Simulation summary

Sn(IO<sub>3</sub>)<sub>4</sub> (P-1) | r²SCAN+rVV10 | effective hole mass for density of states calculations 2.5 m0 | effective density of states in the valence band at 300 K 9.9e+19 cm⁻³ | valence-band separation E<sub>v1</sub> − E<sub>v2</sub> 0.28 eV
TaVW14 (Cmmm) | r2SCAN meta-GGA | absorptive part of the interband relative permittivity at 0.5 eV 23 | absorptive part of the interband relative permittivity at 0.75 eV 24 | absorptive part of the interband relative permittivity at 1 eV 30 | absorptive part of the interband relative permittivity at 1.25 eV 32 | absorptive part of the interband relative permittivity at 1.5 eV 30 | absorptive part of the interband relative permittivity at 2 eV 24
Na<sub>2</sub>Co(SO<sub>4</sub>)<sub>2</sub>·4H<sub>2</sub>O (P2<sub>1</sub>/c) | r²SCAN+U | modulus of the cobalt nuclear quadrupole coupling e²Qq/h 104 MHz | highest NQR transition frequency for Co 20.5 MHz | principal component of the electric field gradient at the sulfur site -1.02 ×10²¹ V/m² | S-site field-gradient asymmetry parameter 0.37 | modulus of the sulfur nuclear quadrupole coupling e²Qq/h 1.71 MHz | highest NQR transition frequency for S 0.874 MHz
Lu(TeO<sub>3</sub>)F (P2<sub>1</sub>/m) | r2SCAN meta-GGA | principal component of the electric field gradient at the fluorine site 4.40 ×10²¹ V/m² | F-site field-gradient asymmetry parameter 0.33